CsNp(AsO₄)₂ (space group P3̄) by DFT-r2SCAN => volume of the unit cell 227.9 Å³, number of atoms in the cell 12
CaZn₂Ga₂ (space group I4/mmm) by DFT-r2SCAN => unit-cell volume 188.0 Å³, number of atoms in the cell 10
defect chalcopyrite cadmium gallium telluride by WC => unit cell volume (Z = 2) 436.9 Å³
Sr3Pd3Ga2 (space group Pnma) by DFT-r2SCAN => unit cell volume 783.0 Å³, number of formula units Z 4, volume per atom 24.47 Å³
Sr₂Bi₂S₅ (space group P3̄m1) by r2SCAN+rVV10 => conventional cell volume (Z = 1) 239.7 Å³
RbZnScTe₃ (space group Cmcm) by r2SCAN+rVV10 => unit cell volume 761.0 Å³, number of formula units Z 4, volume per atom 31.71 Å³
La6As2PSb3 (space group C2/m) by MACE-MPA-0 (machine-learned potential) => conventional cell volume (24 atoms) 768.0 Å³
V8Mo (space group I4/mmm) by MACE-MPA-0 (machine-learned potential) => unit cell volume (Z = 2) 244.6 Å³
Rb₂PdF₆ (space group Fm3̄m) by SevenNet-l3i5 (machine-learned potential) => unit-cell volume (Z = 4) 672.0 Å³, volume per atom 18.67 Å³
Sc₅AsS₄ (space group Immm) by r2SCAN+rVV10 => unit cell volume 361.8 Å³, number of atoms in the cell 20
Sc₄NiIn₃ (space group P4/mmm) by DFT-r2SCAN => volume of the unit cell (8 atoms) 165.2 Å³
sodium germanate (Na₂GeO₃) (space group Cmc2₁) by DFT-PBEsol => volume of the conventional unit cell (Z = 4) 333.3 Å³
TiAu₂ (space group I4/mmm) by vdW-DF-cx => cell volume V (Z = 2) 99.33 Å³, volume per atom 16.56 Å³
SrInB₂O₆ (space group R3̄) by r2SCAN-L => volume of the unit cell (hexagonal axes, Z = 3) 377.4 Å³
SrRu₂P₂ (space group I4/mmm) by DFT-PBEsol => volume of the unit cell (Z = 2) 177.5 Å³
LiScSn₂O₆ (space group R3) by DFT-r2SCAN => unit cell volume (hexagonal axes) 345.6 Å³, number of atoms in the cell 30
In₂Sc₅N₇ (space group C2/m) by DFT-PBE => volume of the conventional unit cell (28 atoms) 336.6 Å³, volume per atom 12.02 Å³
Ag₂CdGeS₄ (space group I4̄) by DFT-r2SCAN => cell volume 368.8 Å³, number of atoms in the cell 16
Ba₂PdAl₇ (space group P4mm) by DFT-r2SCAN => unit-cell volume 229.8 Å³, number of formula units Z 1
copper(II) chromate (CuCrO₄) (space group P2₁/m) by r2SCAN+rVV10 => cell volume (12 atoms) 139.2 Å³, volume per atom 11.60 Å³
Sc₅SeS₅ (space group C2/m) by r2SCAN+rVV10 => volume of the unit cell (Z = 2) 427.2 Å³
cubic ScPb₂TaO₆ (space group Fm3̄m) by DFT-r2SCAN => conventional cell volume 540.5 Å³, number of atoms in the cell 40
Mg₃MnNi₈ (space group R3m) by DFT-r2SCAN => volume of the conventional unit cell (hexagonal axes) 454.3 Å³, number of atoms in the cell 36
Sr₂Ca₂Si₃GeN₄ (space group Pm) by N12 => volume of the conventional unit cell 187.2 Å³, number of formula units Z 1